DFT results

Compound  Symmetry  Case  Theory  Remark  Average volume per atom [Å^3/atom]
ordered In$_{0.875}$Al$_{0.125}$Sb  Pmm2  -1.5% [001] uniaxial strain  DFT-r2SCAN  doubtful: the cell's symmetry or starting geometry may have kept it from a lower structure  27.2